We ran HSE06 hybrid DFT on Ba4O12Pt3Y [C2/m] and found that its calculated spin-resolved band gap (one channel) is 3.87 eV.